First-principles data

| Crystal | Symmetry | Method | Remark | Result |
|---|---|---|---|---|
| FrAgO<sub>2</sub> | Cmcm, No. 63 | PBEsol+U | - | cell volume V (16 atoms) 395.2 Å³; volume per atom 24.70 Å³ |
| Hg<sub>3</sub>Zn<sub>2</sub>Al | Cmmm, No. 65 | SOGGA | doubtful: it relaxed to a cell whose proportions differ from the given one's by over 8% | cell volume V 224.4 Å³; number of formula units Z 2 |
| Ti<sub>2</sub>MnIn | Fm-3m, No. 225 | DFT-r2SCAN | - | cell volume V 277.9 Å³; number of formula units Z 4; volume per atom 17.37 Å³ |
| NpO<sub>3</sub> | Pnma, No. 62 | DFT-r2SCAN | - | cell volume V 276.6 Å³; number of formula units Z 4 |
| orthorhombic CrAs | - | SCAN | - | cell volume V 131.8 Å³; number of formula units Z 4; volume per atom 16.48 Å³ |
| CaMn2Bi2 | P21/m | r2SCAN+rVV10 | - | cell volume V 259.7 Å³; number of formula units Z 2; volume per atom 25.97 Å³ |
| Y2Ni3AuGa4 | P-4m2 | DFT-r2SCAN | - | cell volume V (10 atoms) 167.7 Å³ |
| HfZrNi2Si4 | P4mm | DFT-r2SCAN | - | cell volume V 119.8 Å³; number of formula units Z 1 |